Q: What does DFT-PBEsol give for ordered Sc0.75Al0.25N (space group Cmmm, No. 65) ((001) biaxial strain, ε = +0.8%)?
A: The longest distance from Sc to its first shell of neighbours is 2.255 Å and the strain normal to the (001) plane is -0.366 %.